Calculated properties

Within r2SCAN meta-GGA, Nb4ZnC3 (space group P63/mmc) is found to have a reflectance (450 nm) of 58 %, a reflectance (550 nm) of 59 %, a reflectance (633 nm) of 55 % and a reflectance (650 nm) of 54 %.